DFT-r2SCAN run on orthorhombic LuNiGa₂ (space group Cmcm) finished: elastic stiffness constant C44 = 73.6 GPa, elastic stiffness constant C55 = 109 GPa, elastic stiffness constant C66 = 53.0 GPa
DFT-r2SCAN run on tetragonal TiPd₆Cu (space group P4/mmm) (remark: metallic, and in good metals electrons carry most of the heat) finished: ratio of bulk to shear moduli (K/G) = 2.96, longitudinal elastic wave velocity (vl) = 5.01 km s⁻¹, sound velocity vT (shear mode) = 2.42 km s⁻¹, average sound velocity = 2.72 km s⁻¹, Debye temperature TD = 332 K, amorphous limit of the lattice thermal conductivity = 0.92 W m⁻¹ K⁻¹